[r2SCAN] InCu₆Sc₁₂ (space group Im3̄, No. 204): energy of formation = -0.23 eV per atom
[SevenNet-l3i5 (machine-learned potential)] Bi₃Be₄Na (space group R3̄m, No. 166) (remark: doubtful: it relaxed to a cell whose proportions differ from the given one's by over 8%): bulk modulus = 41 GPa
[HSE06 + SOC] magnesium fluorotitanate (space group R3̄, No. 148), mobile electrons (remark: The electrons are so heavy that they may hop rather than move in bands, which the calculation assumes): highest power factor over relaxation time (300 K) = 7.7 ×10¹⁰ W/(m K² s), highest power factor over relaxation time (600 K) = 5.4 ×10¹⁰ W/(m K² s), highest power factor over relaxation time (900 K) = 3.9 ×10¹⁰ W/(m K² s)
[r2SCAN] SnGe (space group P6₃mc, No. 186): field gradient Vzz (Sn) = 1.03 ×10²¹ V/m², field gradient's asymmetry (Sn) = 0.00, field gradient Vzz (Ge) = 0.77 ×10²¹ V/m², field gradient's asymmetry (Ge) = 0.00, quadrupole coupling size (Ge) = 3.67 MHz, highest NQR line (Ge) = 0.611 MHz
[r2SCAN] NiMnP (space group P6̄2m, No. 189): states at the Fermi level = 0.26 per eV per atom
[r2SCAN+rVV10] B3N3H3F3 (space group R-3c): bulk over shear modulus = 2.34, longitudinal sound speed = 3.87 km/s, transverse sound speed = 2.02 km/s, mean sound speed = 2.26 km/s, Debye temperature = 312 K, minimum lattice thermal conductivity = 0.95 W/(m K)
[r2SCAN with HSE06 band edges] T2-MgAl2C2 (space group P-3m1), Li on Mg's site, in the growth that favours it most: formation energy with Fermi level at valence band top (charge 0) = 1.51 eV, formation energy with Fermi level at valence band top (charge -1) = 1.54 eV
[r2SCAN+D3(BJ)-ATM] NbZrLaO₆ (space group P312, No. 149): lowest optical phonon at the zone centre (negative if imaginary) = 62.42 cm⁻¹, mean electronic relative permittivity = 4.388, long-wavelength refractive index (mean over directions) = 2.095, birefringence (extraordinary less ordinary index) = -0.197